Y<sub>3</sub>Au<sub>3</sub>Bi<sub>4</sub> (I-43d), Au on the Y site (Au<sub>Y</sub>), defect formation energy minimized over growth conditions by r²SCAN+rVV10 with HSE06 band edges (remark: further charges may be stable) -> defect formation energy of the 0 charge state for E<sub>F</sub> at the valence band edge 2.39 eV, defect formation energy of the -1 charge state for E<sub>F</sub> at the valence band edge 2.40 eV, defect formation energy of the -2 charge state for E<sub>F</sub> at the valence band edge 2.43 eV, defect formation energy of the -3 charge state for E<sub>F</sub> at the valence band edge 4.07 eV
MnTiTe<sub>2</sub> (P6<sub>3</sub>/mmc) by r²SCAN+rVV10 -> calculated E<sub>g</sub> 0.11 eV
Cs<sub>2</sub>UO<sub>2</sub>Cl<sub>4</sub> (C2/m), free carriers (electrons) by r²SCAN + SOC (remark: The electrons are so heavy that they may hop rather than move in bands, which the calculation assumes) -> S at carrier concentration 1e+18 cm⁻³ and T = 900 K -797 μV/K, S at carrier concentration 1e+19 cm⁻³ and T = 900 K -599 μV/K, S at carrier concentration 1e+20 cm⁻³ and T = 900 K -400 μV/K, S at carrier concentration 1e+21 cm⁻³ and T = 900 K -196 μV/K
K2TiO3 (Cmcm) by r2SCAN -> compression modulus 62 GPa
VCo<sub>6</sub>Al<sub>5</sub> (Cmmm) by r2SCAN -> avg. Bader charge (V) 1.05 e, avg. Bader charge (Co) -1.82 e, avg. Bader charge (Al) 1.97 e
ScPtCuAl (F-43m) by r2SCAN -> D(E<sub>F</sub>) 0.43 per eV per atom
double perovskite Ba<sub>2</sub>InNbO<sub>6</sub>, W substituting for Nb (W<sub>Nb</sub>) by r²SCAN with HSE06 band edges -> unpaired-spin count for q = +1 0.00, unpaired-spin count for q = 0 1, unpaired-spin count for q = -1 2
Ga<sub>3</sub>Sn (I4/mmm) by r2SCAN -> DOS at E<sub>F</sub> with SOC 0.41 per eV per atom
ZrTaCN (R3m) by r2SCAN (remark: metallic, and in good metals electrons carry most of the heat) -> Wiedemann–Franz electronic thermal conductivity at 300 K 36 W m-1 K-1, B/G 1.61, longitudinal sound velocity 7.04 km s⁻¹, S-wave velocity V<sub>S</sub> 4.10 km s⁻¹, v<sub>m</sub> 4.55 km s⁻¹, T<sub>D</sub> 597 K, minimum lattice contribution to the thermal conductivity 1.6 W m-1 K-1
Cd<sub>3</sub>BeTe<sub>4</sub> (I-42m), (102) surface plane, Te termination above Cd<sub>3</sub>BeTe<sub>2</sub>, from the bulk band edges by r²SCAN+rVV10 -> VBM depth below vacuum 5.51 eV
Th<sub>2</sub>O(PO<sub>4</sub>)<sub>2</sub> (Cmce), temp. 300 K by r2SCAN -> frequency ω at which the normalized cumulative κ<sub>L</sub> of 100 nm grains reaches 50% 53 cm^-1, frequency ω at which the normalized cumulative κ<sub>L</sub> of 100 nm grains reaches 90% 225 cm^-1
LaIrGa<sub>5</sub> (P4/mmm) by vdW-DF2 -> lowest Γ-point phonon frequency excluding acoustic modes (imaginary reported as negative) 56.97 cm^-1
TlHfS<sub>2</sub>Cl (P2<sub>1</sub>/m) by r²SCAN+rVV10 -> average electron effective mass 0.92 m_0
Ce<sub>3</sub>TiSb<sub>5</sub> (P6<sub>3</sub>/mcm), (10-10) surface plane, Ce termination above Sb by r²SCAN+rVV10 -> surface energy per unit area 0.85 J m⁻²
Ca<sub>2</sub>Hf<sub>3</sub>O<sub>8</sub> (C2/m) by PBEsol -> static dielectric constant ε<sub>0</sub> 15.5
NbIrPd (Cmcm) by r2SCAN -> D(E<sub>F</sub>) 0.38 per eV per atom
NiRuP6 (C2/m) by r2SCAN -> ε″ (interband, 0.5 eV) 9.0, ε″ (interband, 0.75 eV) 5.6, ε″ (interband, 1 eV) 5.2, ε″ (interband, 1.25 eV) 6.7, ε″ (interband, 1.5 eV) 8.7, ε″ (interband, 2 eV) 15
Ti<sub>4</sub>C<sub>3</sub>P (P6<sub>3</sub>/mmc) by r2SCAN -> ε″ (interband, 0.5 eV) 18, ε″ (interband, 0.75 eV) 25, ε″ (interband, 1 eV) 31, ε″ (interband, 1.25 eV) 35, ε″ (interband, 1.5 eV) 25, ε″ (interband, 2 eV) 17
Cd<sub>3</sub>BeS<sub>4</sub> (P-43m), N substituting for S (N<sub>S</sub>) by r²SCAN with HSE06 band edges (remark: further charges may be stable) -> (3+/2+) charge transition level above the VBM 0.38 eV, (3+/2+) charge transition level below the CBM 2.37 eV, (2+/0) charge transition level above the VBM 0.56 eV, (2+/0) charge transition level below the CBM 2.20 eV, (0/-) charge transition level above the VBM 0.76 eV, (0/-) charge transition level below the CBM 1.99 eV
Ba<sub>3</sub>Cr<sub>2</sub>O<sub>8</sub> (R-3m), under biaxial strain of +2.25% in the (10-10) plane, other dimensions fixed by LDA -> net magnetic moment μ 0.15 μB/atom
Cs<sub>3</sub>NpBr<sub>6</sub> (P2<sub>1</sub>/c) by r²SCAN+U -> magnetisation μ<sub>0M</sub> 0.10 T
CrSCl (P3m1) by PBEsol+DMFT -> largest paramagnetic-state d-shell local moment at long times 3.110 μB, highest instantaneous on-site magnetic moment of the d electrons 3.319 μB
Cu<sub>3</sub>Zn<sub>2</sub>Ga (P3m1) by r2SCAN -> atomic volume 12.8 Å^3/atom
BaSi4O9 (P-6c2), interstitial Ba by r²SCAN with HSE06 band edges (remark: further charges may be stable) -> unpaired-spin count for q = +2 0.00, unpaired-spin count for q = +1 1
ScZr3N4 (R-3m), (01-15) surface by r2SCAN -> E<sub>vac</sub> − E<sub>F</sub> 2.47 eV
β-Al<sub>0.75</sub>In<sub>0.25</sub>GaO<sub>3</sub>/β-Al<sub>1.5</sub>In<sub>0.25</sub>Ga<sub>0.25</sub>O<sub>3</sub> heterojunction (substrate: β-Al<sub>0.75</sub>In<sub>0.25</sub>GaO<sub>3</sub>(010)) by a dielectric-dependent hybrid + SOC (remark: this method failed a lab check: barrier for holes) -> valence-band offset (β-Al<sub>0.75</sub>In<sub>0.25</sub>GaO<sub>3</sub> minus β-Al<sub>1.5</sub>In<sub>0.25</sub>Ga<sub>0.25</sub>O<sub>3</sub>) 0.180 eV
La<sub>2</sub>SnO<sub>2</sub> (I4/mmm) by r2SCAN -> calculated E<sub>g</sub> 0.00 eV
Ruddlesden–Popper Ba<sub>3</sub>Sn<sub>2</sub>O<sub>7</sub>, missing O atom (v<sub>O</sub>), 2b site (0, 0, 0.5), under growth conditions most favorable to the defect by r²SCAN with HSE06 band edges (remark: further charges may be stable) -> defect formation energy of the +2 charge state for E<sub>F</sub> at the valence band edge -3.96 eV, defect formation energy of the +1 charge state for E<sub>F</sub> at the valence band edge -1.36 eV, defect formation energy of the 0 charge state for E<sub>F</sub> at the valence band edge 1.34 eV
Ti<sub>4</sub>CuAlN<sub>2</sub> (P-6m2) by r2SCAN -> partial DOS of Ti 3d states at E<sub>F</sub> per eV and Ti atom 0.81, partial DOS of Cu 3d states at E<sub>F</sub> per eV and Cu atom 0.21, partial DOS of Al 3p states at E<sub>F</sub> per eV and Al atom 0.12, partial DOS of N 2p states at E<sub>F</sub> per eV and N atom 0.053
MgHf2Mo (P4/mmm) by r2SCAN -> modulus of the hafnium nuclear quadrupole coupling e²Qq/h 963 MHz, Hf NQR frequency ν<sub>NQR</sub> (highest line) 206 MHz, electric field gradient (EFG) V<sub>zz</sub> at molybdenum nuclei 8.44 ×10²¹ V/m², quadrupole asymmetry parameter for molybdenum 0.00, modulus of the molybdenum nuclear quadrupole coupling e²Qq/h 4.49 MHz, Mo NQR frequency ν<sub>NQR</sub> (highest line) 1.35 MHz
Y<sub>3</sub>ScO<sub>6</sub> (R-3) by r2SCAN -> density ρ 4.80 g/cm^3, energy relative to competing phases -5 meV atom⁻¹, cohesive energy of the solid 7.22 eV/atom
V2(PO4)3 (P21/c) by r²SCAN+U -> B/G 1.15, longitudinal sound velocity 6.66 km s⁻¹, S-wave velocity V<sub>S</sub> 4.22 km s⁻¹, v<sub>m</sub> 4.65 km s⁻¹, T<sub>D</sub> 604 K, minimum lattice contribution to the thermal conductivity 1.6 W m-1 K-1